formula	space group	method	electron m* at 2° relative to the c axis [mₑ]	m_e* along b [mₑ]	electron mass in a direction 2° away from the perpendicular to the b–c plane [mₑ]
ZnSnSbP	No. 9	r2SCAN+rVV10	0.070	0.096	0.17